Simulation summary

* SrCo2PAs (space group I4mm, tetragonal): rMS-RPBEl total spin moment per formula unit 0.70 μB
* MnTcF6 (space group P2/c, monoclinic): r²SCAN total spin moment per formula unit 0.00 μB